Simulation summary

Within r2SCAN, Ir3Pt (R-3m) is found to have an unscreened free-electron (Drude) plasma energy of 8.29 eV, a lowest principal unscreened plasma frequency of 7.27 eV, a −Re(ε)/Im(ε) at a wavelength of 633 nm of 0.82, a total solar absorptance of an opaque surface of 19 %, a luminous transmittance of a 10 nm thick film of 11 % and a spectral width of the hyperbolic regime of 0.00 eV.
AgSn3Te4 (I4/mmm) was studied in r²SCAN+rVV10, where its bulk elastic modulus equals 52 GPa.